Compound & Space group & Method & Result \\
\hline
Ba4AuGa & C2/c & r²SCAN & Ba-5d N(EF) per eV per Ba atom 0.74; Au-5d N(EF) per eV per Au atom 0.027; Ga-4s N(EF) per eV per Ga atom 0.020; Ga-4p N(EF) per eV per Ga atom 0.98 \\
PdIr5S8 & F-43m & r²SCAN & Pd-4d N(EF) per eV per Pd atom 0.53; Ir-5d N(EF) per eV per Ir atom 0.61; S-3p N(EF) per eV per S atom 0.30 \\